Simulation summary

With Boltzmann equation in the hybrid HSE06, we obtain for MgZn4Se5 [I-4] (temperature: 300, grain: 20) a mean phonon thermal conductivity at 300 K from Boltzmann transport with the HSE06 hybrid functional of 12.70 W m-1 K-1, a HSE06 Boltzmann-transport lattice thermal conductivity κl along the poorest-conducting direction at 300 K of 12.29 W m-1 K-1, a ratio of maximum to minimum directional lattice thermal conductivity at 300 K from the Boltzmann transport equation with HSE06 of 1.05, an avg. phonon linewidth/frequency (300 K, BTE, HSE06) of 0.89 %, a wave-like tunneling fraction of κL at 300 K from the Boltzmann transport equation with HSE06 of 1.14 % and a directionally averaged HSE06 κL at 300 K with 20 nm grains of 2.69 W m-1 K-1.